DFT results

Be2Ge2PSbAs2 (space group C2)
functional: HSE
volume of the conventional unit cell: 324.5 Å³
number of formula units Z: 2
volume per atom: 20.28 Å³

Al₂STe₂ (space group C2/m)
functional: rev-vdW-DF2
cell volume V: 602.9 Å³
number of atoms in the cell: 20

HfCo₂Ge (space group P4/mmm)
functional: MACE-MPA-0 (machine-learned potential)
unit cell volume: 55.96 Å³
number of formula units Z: 1

beta-PbO (space group Pbcm)
functional: PBE+D3(BJ)
volume of the conventional unit cell: 156.2 Å³
number of formula units Z: 4

In7PAs2Sb4 (space group R3m)
functional: GGA-PBEsol
unit-cell volume (hexagonal axes, Z = 3): 1319 Å³

RbNaTeCl₆ (space group P312)
functional: r²SCAN
cell volume V: 301.6 Å³
number of formula units Z: 1

ordered ZrSiSe₀.₅S₀.₅ (space group P4mm)
functional: GGA-PBEsol
volume of the unit cell (6 atoms): 104.0 Å³
volume per atom: 17.34 Å³

CuNi₄FeS₈ (space group F-43m)
functional: MACE-MPA-0 (machine-learned potential)
unit cell volume: 849.5 Å³
number of atoms in the cell: 56

EuNi₂As₂ (space group I4/mmm)
functional: GGA-PBE
conventional cell volume (10 atoms): 171.2 Å³

CaFePN (space group P4/nmm)
functional: r2SCAN-L
unit cell volume: 107.0 Å³
number of atoms in the cell: 8

CdCl2-type NiI2 (space group R-3m)
functional: rev-vdW-DF2
remark: not the ground state
unit-cell volume (hexagonal axes, Z = 3): 259.4 Å³

Ca₃SbN (space group P6₃/mmc)
functional: r²SCAN
conventional cell volume (30 atoms): 694.5 Å³

Al₂S₃ (space group I4₁md)
functional: HSE
unit cell volume (20 atoms): 483.2 Å³

Ag₂PbS₃ (space group Cmc2₁)
functional: GGA-PBEsol
unit cell volume (24 atoms): 589.3 Å³
volume per atom: 24.55 Å³

ordered Sn₀.₇₅Ge₀.₂₅Se (space group Cm)
functional: rev-vdW-DF2
unit-cell volume: 426.2 Å³
number of atoms in the cell: 16

RuNi₂Cd (space group Fm-3m)
functional: GGA-PBE
cell volume (16 atoms): 222.0 Å³